DFT results

When BaV4O9 (P4/n) is calculated with r2SCAN+U, the volume of the unit cell is 412.4 Å³, the number of atoms in the cell is 28 and the volume per atom is 14.73 Å³.
When Cs7Nb(SO4)6 (R-3) is calculated with r2SCAN, the cell volume V (hexagonal axes) is 2252 Å³, the number of formula units Z is 3 and the volume per atom is 19.75 Å³.
When B1 C1 Ti2 (#63) is calculated with LDA, the unit cell volume is 161.1 Å³ and the number of formula units Z is 4.
When As1 Ba1 O6 Sc1 Sr1 (#216) is calculated with MS-B86bl, the cell volume (Z = 4) is 511.8 Å³ and the volume per atom is 12.80 Å³.
We ran LDA+SOC on Cd1 Fr1 I3 (#221) and found that its unit cell volume is 196.2 Å³ and its number of formula units Z is 1.
When Zr4SiTe2Cl2 (I4/mmm) is calculated with r2SCAN+rVV10, the volume of the conventional unit cell (36 atoms) is 878.0 Å³.
We ran PBE+D3(BJ) on SiSSe (P3m1) and found that its cell volume (3 atoms) is 57.97 Å³ and its volume per atom is 19.32 Å³.
We ran r2SCAN on Ba3 O4 Sr1 (#221) and found that its unit cell volume is 163.0 Å³, its number of formula units Z is 1 and its volume per atom is 20.37 Å³.
When Li4 Si4 Th3 (#71) is calculated with r2SCAN, the unit cell volume is 432.5 Å³ and the number of atoms in the cell is 22.
When Ba3 Ge2 Pt8 Sb6 Sr1 (#42) is calculated with PBEsol, the volume of the conventional unit cell is 1810 Å³ and the number of formula units Z is 4.
When Ag1 Cu8 (#139) is calculated with EAM (force field), the cell volume V is 227.0 Å³ and the number of atoms in the cell is 18.
When alpha-BeCl2 is calculated with vdW-DF-cx, the cell volume (Z = 4) is 277.2 Å³.
When Al3 La1 Pd2 Rh1 Y2 (#38) is calculated with mBEEF, the cell volume V (18 atoms) is 364.1 Å³.
When As2 B2 Ga1 Sb1 (#119) is calculated with PET-OMAD-S (machine-learned potential), the cell volume is 214.0 Å³ and the number of formula units Z is 2.
When Ag3 As2 Ca3 Sb1 (#189) is calculated with PBEsol, the unit-cell volume (9 atoms) is 194.8 Å³.
When Cs1 Li1 Te1 (#187) is calculated with MACE-MPA-0 (machine-learned potential), the conventional cell volume is 115.0 Å³, the number of atoms in the cell is 3 and the volume per atom is 38.33 Å³.
We ran r2SCAN+rVV10 on As1 Si1 V6 (#200) and found that its volume of the unit cell (8 atoms) is 102.6 Å³.
We ran r2SCAN on K2Zr11NbTe8 (Amm2) and found that its cell volume is 1152 Å³ and its number of atoms in the cell is 44.
We ran PBEsol on Br3 Cs1 Pb1 (#63) and found that its volume of the unit cell (Z = 4) is 744.3 Å³ and its volume per atom is 37.22 Å³.
We ran r2SCAN+rVV10+SOC on Pt2 S2 Te4 Zr1 (#156) and found that its volume of the unit cell (Z = 1) is 218.1 Å³ and its volume per atom is 24.24 Å³.
When Ag2 O3 (#43) is calculated with MACE-MPA-0+D3(BJ) (machine-learned potential), the conventional cell volume (Z = 8) is 511.5 Å³.
We ran vdW-DF3-opt2 on Ag1 As1 Sc2 Se2 (#119) and found that its volume of the conventional unit cell is 329.8 Å³, its number of atoms in the cell is 12 and its volume per atom is 27.49 Å³.
We ran PBE on C6 Ni21 Pb2 (#225) and found that its volume of the conventional unit cell is 1173 Å³ and its number of atoms in the cell is 116.
We ran PET-OMAD-S (machine-learned potential) on C4 Nb3 Ti3 (#156) and found that its unit cell volume (Z = 1) is 126.0 Å³.